r2SCAN + spin-orbit coupling run on α-hafnium oxyphosphate [C2/m], hole transport finished: thermoelectric power at 600 K and a carrier density of 1e+18 cm⁻³ = 781 uV/K, thermoelectric power at 600 K and a carrier density of 1e+19 cm⁻³ = 582 uV/K, thermoelectric power at 600 K and a carrier density of 1e+20 cm⁻³ = 384 uV/K, thermoelectric power at 600 K and a carrier density of 1e+21 cm⁻³ = 189 uV/K
r2SCAN+U run on Mn3FeCr8O16 [Cm] finished: m_h* along b = 8.4 m0, m_h at 5° to [100] = 38 m0
r2SCAN+rVV10 run on wurtzite-stannite Ag2HgSnSe4 finished: modulus of rigidity = 10.8 GPa, elastic modulus = 30.0 GPa, Poisson ratio (ν) = 0.39, ρ = 6.39 g/cm3, bulk modulus of elasticity = 44.6 GPa, elastic anisotropy (universal index) = 0.52 [measured: density = 6.523 g/cm³ (orthorhombic, calculated from X-ray data)]
HSE06 + spin-orbit coupling run on PtIn6Ge2O9 [Fm-3m], holes finished: thermoelectric power at 300 K and a carrier density of 1e+18 cm⁻³ = 700 uV/K, thermoelectric power at 300 K and a carrier density of 1e+19 cm⁻³ = 502 uV/K, thermoelectric power at 300 K and a carrier density of 1e+20 cm⁻³ = 308 uV/K, thermoelectric power at 300 K and a carrier density of 1e+21 cm⁻³ = 138 uV/K